compound; space group; functional; result
CuCrHfSe4; Imma; r2SCAN shifted to the HSE06 gap; "refractive index at 589 nm for light polarized along a 3.74; refractive index for 589 nm light polarised parallel to the b-axis 3.46; refractive index n_c at 589 nm 3.87"
HfZrNi2Sn2; Pm; r2SCAN shifted to the HSE06 gap; "refractive index for 589 nm light polarised parallel to the b-axis 4.24; n(589 nm) at 51° from the a axis 4.26; n(589 nm) at 32° from c 4.27"
LiAgFeBr5; C2/c; r2SCAN+U+rVV10 shifted to the HSE06 gap; "n(589 nm) at 3° from c 2.12; refractive index nearly perpendicular to (100) at a wavelength of 589 nm 2.18; refractive index for 589 nm light polarised parallel to the b-axis 2.27"
Ba2Ir3SbO12; C2; r2SCAN shifted to the HSE06 gap; "refractive index at 589 nm nearly normal to the ab plane 2.47; refractive index for 589 nm light polarised parallel to the b-axis 4.07; n(589 nm) at 4° from the a axis 3.60"
K2CuBr4; P4/mmm; r2SCAN+rVV10 shifted to the HSE06 gap; "n(E ⊥ c) at 589 nm 2.55; refractive index n_c at 589 nm 1.65"
Sb6O5F8; P1; r2SCAN+rVV10 shifted to the HSE06 gap; "refractive index at 589 nm nearly normal to the ac plane 1.87; n(589 nm) at 11° from c 1.88; refractive index nearly perpendicular to (100) at a wavelength of 589 nm 1.97"
K3UCl7; Cm; r2SCAN+U shifted to the HSE06 gap; "refractive index at 589 nm for light polarized along a 1.65; RI (λ = 589 nm, ⊥ ab plane) 1.68; refractive index for 589 nm light polarised parallel to the b-axis 1.68"
Y3CuSnS7; P63; r2SCAN shifted to the HSE06 gap; "n(E ⊥ c) at 589 nm 2.78; refractive index n_c at 589 nm 2.75"